First-principles data

- tetragonal CdMoNpO6 (P42nm): r2SCAN meta-GGA energy above hull 137 meV/atom, cohesive energy 5.51 eV/atom, density 7.42 g/cm³, formation energy with spin-orbit coupling -2.385 eV/atom
- orthorhombic BeCsSe3Y (Cmcm): r²SCAN+rVV10 energy above hull 18 meV/atom, cohesive energy 4.51 eV/atom, density 4.53 g/cm³
- Rb2AsP2 (Fmmm): r²SCAN+rVV10 energy above hull 14 meV/atom, cohesive energy 2.91 eV/atom, density 3.17 g/cm³
- orthorhombic I7KY2 (Cmmm): r²SCAN+rVV10 energy above hull 127 meV/atom, cohesive energy 3.49 eV/atom, density 4.11 g/cm³, formation energy with spin-orbit coupling -1.497 eV/atom
- triclinic C18H17FN2O (P-1): r²SCAN+rVV10 energy above hull 213 meV/atom, cohesive energy 5.04 eV/atom, density 1.37 g/cm³
- monoclinic AgBaCaF7 (P21/c): r2SCAN meta-GGA energy above hull 48 meV/atom, cohesive energy 4.30 eV/atom, density 4.64 g/cm³
- monoclinic Ac2DyTe6Tl3 (C2/m): r²SCAN+rVV10 (remark: 4f levels left out) energy above hull 26 meV/atom, density 7.31 g/cm³, formation energy with spin-orbit coupling -1.242 eV/atom
- orthorhombic NaRb3Te2 (Ibam): r²SCAN+rVV10 energy above hull 42 meV/atom, cohesive energy 2.60 eV/atom, density 3.51 g/cm³, formation energy with spin-orbit coupling -1.156 eV/atom